Computed values

We ran r²SCAN + spin-orbit coupling on rhombohedral La-Fe-Co compound La2Fe3Co in #166 and found that its orbital moment per Co atom (M ∥ c) is 0.076 μB and its orbital magnetic moment of cobalt with spins along the a axis is 0.080 μB.